tetragonal Zr4NiP (P4/mcc), (101)-oriented surface, film thickness 4.1 Å by PBEsol+DMFT => electronic heat capacity coefficient 16.446 mJ/(mol K²)
tetragonal Cu4Se3 (I4_1/amd) by PBEsol+DMFT => electronic heat capacity coefficient 10.745 mJ/(mol K²)
Co2In2Cu (R3m) by PBEsol+DMFT => electronic heat capacity coefficient 82.15 mJ/(mol K²)
Co2Al (Cmmm), (100) surface, 6.0 Å film by PBEsol+DMFT => electronic heat capacity coefficient 58.68 mJ/(mol K²)
tetragonal Ni3Ga (I4/mmm) by PBEsol+DMFT => electronic heat capacity coefficient 14.924 mJ/(mol K²); vs observed: Ni3Ga (Cu3Au type, Pm-3m): Sommerfeld coefficient = 24 mJ/(mol K²)
cubic CoCuBi (F-43m) by PBEsol+DMFT => electronic heat capacity coefficient 35.55 mJ/(mol K²)
YRuIr (Imma) by PBEsol+DMFT => electronic heat capacity coefficient 9.105 mJ/(mol K²)
Cr3Hf2Ta3C8 (P2/m), +3% uniaxial strain along [001] by PBEsol+DMFT => electronic heat capacity coefficient 69.44 mJ/(mol K²)